{"compound": "scheelite-type V2ThPbO8", "space_group": "I-4", "method": "r2SCAN", "formation energy [eV per atom]": -2.81}
{"compound": "diiridium phosphide", "space_group": "Fm-3m", "method": "PBEsol", "formation energy [eV per atom]": -0.44}
{"compound": "titanium dioxide", "space_group": "P-31m", "method": "r2SCAN+rVV10", "formation energy [eV per atom]": -3.30, "experiment": "TiO2 (rutile, P42/mnm): formation enthalpy -218 kcal/mol (298 K)"}
{"compound": "AlSrSbTe4", "space_group": "Pmma", "method": "r2SCAN", "formation energy [eV per atom]": -0.72}